rhombohedral Al$_{3}$B$_{2}$As$_{4}$Sb (space group R3m); EV93; density of states within about 0.2 eV of the Fermi level 0.046 states/eV per atom
AuSn4Sb2 (space group C2/m), (100) surface, 11.9 Å film; v2-sregTM (remark: doubtful); density of states within about 0.2 eV of the Fermi level 0.430 states/eV per atom
monoclinic AgCuN$_{2}$ (space group C2/m); SOGGA; density of states within about 0.2 eV of the Fermi level 0.517 states/eV per atom; mean Fermi velocity 3.491 10⁵ m/s; Drude plasma energy (mean over directions) 4.378 eV; resistivity times mean free path, ρλ (mean over directions) 11.18 10⁻¹⁶ Ω m²
Nb4GaSiN2 (space group P-6m2); DFT-LDA; density of states within about 0.2 eV of the Fermi level 0.435 states/eV per atom
(110) tetragonal IrCo$_{2}$Al surface (space group P4/mmm), 9.2 Å film; HSE06 hybrid DFT; density of states within about 0.2 eV of the Fermi level 0.256 states/eV per atom; spin polarisation near the Fermi level -13.54 %; largest spin moment on one atom 1.915 μB
(010) monoclinic CaNi$_{2}$In$_{2}$ surface (space group C2/m), 6.0 Å film; HSE12s; density of states within about 0.2 eV of the Fermi level 0.436 states/eV per atom
Nb3Rh (space group Pm-3n), -0.75% biaxial strain in the (001) plane; AM05; density of states within about 0.2 eV of the Fermi level 0.772 states/eV per atom; energy relative to the unstrained cell 2.843 meV/atom; mean in-plane stress, positive in tension -3.562 GPa
orthorhombic VRe (space group Imma); revTPSS; density of states within about 0.2 eV of the Fermi level 0.527 states/eV per atom; mean Fermi velocity 5.738 10⁵ m/s
tetragonal WMo$_{2}$Ni$_{2}$ (space group I4mm), -2.4% uniaxial strain along [001], other dimensions held; r2SCAN meta-GGA; density of states within about 0.2 eV of the Fermi level 0.297 states/eV per atom; energy relative to the unstrained cell 13.13 meV/atom; uniaxial stress, positive in tension -12.88 GPa
Sc5SeTe4 (space group R-3m); DFT (PBEsol); density of states within about 0.2 eV of the Fermi level 0.694 states/eV per atom; shear modulus (Hill average) 33.60 GPa; Young's modulus (Hill average) 87.42 GPa; elastic constant C11 115.6 GPa; elastic constant C12 40.89 GPa; elastic constant C13 61.94 GPa
WAl, (001) surface slab, about 12 Å thick ({100} on the underlying cubic axes), with Si for the outermost Al; DFT (PBEsol); density of states within about 0.2 eV of the Fermi level 0.406 states/eV per atom
orthorhombic NbCoNi (space group Cmcm); DFT-LDA; density of states within about 0.2 eV of the Fermi level 0.792 states/eV per atom